DFT results

crystal & space group & case & functional & remark & result \\
\hline
Bi3ScO6 & R-3 & Sn on Bi's site & DD-RSH-CAM & - & transition level ε(+/−) measured from the VBM 2.64 eV; transition level ε(+/−) measured down from the CBM 1.42 eV \\
ScIr$_6$Ga$_5$ & #71 & 193Ir Mössbauer spectrum & DFT-r2SCAN & - & mean isomer shift δ with respect to metallic iridium -1.02 mm/s \\
BaCo2F6 & P-31m & - & DFT-PBEsol & - & V/N 15.4 Å³/atom \\
NbIrCo2 & P4/mmm & +1.6% biaxial strain in the (110) plane & PET-OMat-S (machine-learned potential) & without LO-TO splitting & top zone-centre optical mode 213 1/cm \\
Hg$_3$(AsO$_4$)Br & #198 & - & DFT-r2SCAN & - & energy above the convex hull 0.0 meV atom⁻¹; energy of cohesion 2.70 eV per atom; ρ 8.79 g/cm³; formation energy with SOC -0.814 eV per atom \\
Bi$_3$Se$_2$ & #166 & - & r2SCAN+rVV10 & - & formation enthalpy -0.22 eV per atom \\
VFeRhPt & Pmmm & - & DFT-r2SCAN & metallic, and in good metals electrons carry most of the heat & K/G 1.74; longitudinal sound velocity 5.58 km s⁻¹; transverse sound velocity 3.18 km s⁻¹; average sound velocity 3.53 km s⁻¹; Debye characteristic temperature 440 K; κ$_{ph}$,min 1.2 W/mK \\
RbHBrCl & Cm & - & DFT-HSE06 & - & computed VBM–CBM gap 5.89 eV \\
MgCd$_4$Se$_2$Te$_3$ & #160 & - & HSE03 & - & CBM effective mass 0.13 m_e \\
zinc-blende GaP & F-43m & Zn on Ga's site next to a vacancy of Ga & DFT-r2SCAN & Zn_Ga–v_Ga(-1) can rearrange into a lower defect; the host may rearrange around Zn_Ga–v_Ga(-1); Zn_Ga–v_Ga can rearrange into a lower defect; v_Ga can rearrange into a lower defect & complex binding energy for (Zn$_{\mathrm{Ga}}$-V$_{\mathrm{Ga}}$)′ from Zn$_{\mathrm{Ga}}$′ + V$_{\mathrm{Ga}}^{×}$ (positive = bound) 0.01 eV \\
C$_2$H$_4$N$_8$O$_6$ & #2 & - & r2SCAN+rVV10 & - & single-crystal elastic constant C45 3.0 GPa; single-crystal elastic constant C46 1.8 GPa; single-crystal elastic constant C56 3.2 GPa \\
ScAl7N8 & Cm & N vacancy, site 2a at 0.76 0 0.65 & r2SCAN with HSE06 band edges & further charges may be stable & zero-phonon transition energy for hole capture by the q = 0 defect 3.65 eV; lattice relaxation energy for hole capture by the 0 charge state 0.67 eV; mean phonon energy ħω for hole capture at q = 0 71 meV; lower bound on the Huang–Rhys factor S for hole capture in charge state 0 9.4; classical hole capture barrier from the configuration coordinate diagram (initial charge 0) 3.29 eV; peak emission energy E$_{em}$ for hole capture at charge 0 (if radiative) 2.97 eV \\
MnAl2AsO8 & Cmmm & - & r2SCAN+U & - & K/G 1.58; longitudinal sound velocity 9.42 km s⁻¹; transverse sound velocity 5.52 km s⁻¹; average sound velocity 6.12 km s⁻¹; Debye characteristic temperature 874 K; κ$_{ph}$,min 2.6 W/mK \\
Sr$_2$Cd$_2$SiGe & #99 & - & MACE-MPA-0 (machine-learned potential) & - & V/N 26.5 Å³/atom \\
AgCd$_2$GaSe$_4$ & #121 & - & PET-OMAD-S (machine-learned potential) & - & shear modulus (VRH average) 17.24 GPa; Young's modulus (Voigt–Reuss–Hill average) 46.69 GPa; C11 68.53 GPa; C12 47.10 GPa; C13 46.18 GPa; C33 64.02 GPa \\
Ti5PtZn4 & P4/mmm & - & DFT-r2SCAN & - & Ti 3d electron count per atom (filled states) 3.1; band center ε_3d − E$_F$ of occupied Ti states -1.65 eV; Pt 5d electron count per atom (filled states) 8.9; band center ε_5d − E$_F$ of occupied Pt states -4.29 eV; Zn 3d electron count per atom (filled states) 9.9; band center ε_3d − E$_F$ of occupied Zn states -7.40 eV \\
Bi$_2$P$_4$O$_{13}$ & #15 & Mg$_{\mathrm{Bi}}$ & r2SCAN with HSE06 band edges & further charges may be stable & acceptor ionization energy (0/−) 1.40 eV; transition level ε(0/−) measured down from the CBM 4.94 eV \\
BaSrAgIn & Amm2 & - & DFT-r2SCAN & - & absolute value of the nuclear quadrupole coupling constant of strontium 38.4 MHz; position of the highest-frequency peak in the strontium NQR spectrum 6.37 MHz; electric field gradient V$_{zz}$ at Ag 12.6 ×10²¹ V/m²; Ag-site field-gradient asymmetry parameter 0.87; electric field gradient V$_{zz}$ at In 8.77 ×10²¹ V/m²; In-site field-gradient asymmetry parameter 0.69 \\
PtCuGa4 & P4/mmm & - & DFT-r2SCAN & - & bare plasma frequency ω$_{pl}$ 7.59 eV; rms band velocity at the Fermi level 10.7 ×10⁵ m/s; interconnect figure of merit ρλ 9.50 ×10⁻¹⁶ Ω m²; minimum unscreened plasma frequency 7.25 eV; maximum plasma energy ħω_p 7.76 eV; ρλ product along the best axis 9.10 ×10⁻¹⁶ Ω m² \\
RhPtAu$_2$Bi$_6$ & #14 & - & r2SCAN+rVV10 & - & bare plasma frequency ω$_{pl}$ 3.44 eV; rms band velocity at the Fermi level 4.80 ×10⁵ m/s; interconnect figure of merit ρλ 21.4 ×10⁻¹⁶ Ω m²; minimum unscreened plasma frequency 3.21 eV; maximum plasma energy ħω_p 3.73 eV; ρλ product along the best axis 18.8 ×10⁻¹⁶ Ω m² \\
Ba$_4$YCu$_3$O$_9$ & #223 & - & DFT-r2SCAN & - & G 57.3 GPa; Young modulus 148 GPa; Poisson's ratio (μ) 0.29; ρ 6.15 g/cm³; modulus of hydrostatic compression 117 GPa; universal elastic anisotropy index 0.29 \\
SnMoF$_6$ & #2 & - & r2SCAN+U & - & average QTAIM charge of Sn 1.74 e; average QTAIM charge of Mo 2.64 e; average QTAIM charge of F -0.73 e \\
NiB in contact with diamond(110) & - & - & r2SCAN with HSE06 band edges & this method failed its lab check & n-SBH 4.44 eV; p-SBH 0.85 eV \\
KSr$_2$Ta$_3$O$_9$ & #164 & - & DFT-r2SCAN & - & computed VBM–CBM gap 0.00 eV \\
Ta6Mo5Ga & Immm & - & DFT-r2SCAN & - & N_5d(E$_F$) of Ta in states/(eV·Ta atom) 0.46; N_4d(E$_F$) of Mo in states/(eV·Mo atom) 0.53; N_4s(E$_F$) of Ga in states/(eV·Ga atom) 0.047; N_4p(E$_F$) of Ga in states/(eV·Ga atom) 0.24 \\
Y$_2$NiGa & #11 & - & DFT-r2SCAN & - & G 25.8 GPa; Young modulus 68.9 GPa; Poisson's ratio (μ) 0.34; ρ 5.82 g/cm³; modulus of hydrostatic compression 67.3 GPa; universal elastic anisotropy index 2.0 \\
Ca$_3$HfO$_5$ & #14 & - & DFT-r2SCAN & - & formation enthalpy -3.42 eV per atom \\
AuCN & #183 & - & r2SCAN+rVV10 & - & C-site field-gradient asymmetry parameter 0.00; electric field gradient V$_{zz}$ at N -3.15 ×10²¹ V/m²; N-site field-gradient asymmetry parameter 0.00; absolute value of the nuclear quadrupole coupling constant of nitrogen 1.56 MHz; position of the highest-frequency peak in the nitrogen NQR spectrum 1.17 MHz \\
HfZr3O8 & I-42m & holes & r2SCAN + SOC & - & thermoelectric power at 900 K and a carrier density of 1e+18 cm⁻³ 900 μV K⁻¹; thermoelectric power at 900 K and a carrier density of 1e+19 cm⁻³ 702 μV K⁻¹; thermoelectric power at 900 K and a carrier density of 1e+20 cm⁻³ 504 μV K⁻¹; thermoelectric power at 900 K and a carrier density of 1e+21 cm⁻³ 307 μV K⁻¹ \\
Ba$_5$Sb$_3$F & #140 & - & HSE06 + SOC & - & intrinsic a-axis conductivity per unit relaxation time (σ$_a$/τ) at T = 600 K 0.00046 ×10¹⁸ per Ω m s; intrinsic a-axis conductivity per unit relaxation time (σ$_a$/τ) at T = 900 K 0.019 ×10¹⁸ per Ω m s; relaxation-time-normalized electrical conductivity of the undoped crystal parallel to the c axis at 600 K 0.00018 ×10¹⁸ per Ω m s; relaxation-time-normalized electrical conductivity of the undoped crystal parallel to the c axis at 900 K 0.0088 ×10¹⁸ per Ω m s \\
HfS$_3$/InSe heterobilayer & - & - & r2SCAN+rVV10 & - & interlayer binding energy per unit area 14.10 meV/Å^2; interlayer distance d 3.426 Å; interface dipole barrier -0.026 eV \\
MgHf4Te8 & R-3m & - & r2SCAN+rVV10 & - & average QTAIM charge of Mg 1.64 e; average QTAIM charge of Hf 1.75 e; average QTAIM charge of Te -1.08 e \\